Bi3Cd2MnS6 (C2/m) by PBEsol (remark: not the ground state) -> mean density of states in a window of roughly ±0.4 eV centred on E_F 0.445 states/eV per atom, spin polarization near the Fermi level 1.06 %, maximum atom-resolved spin moment 2.734 Bohr magnetons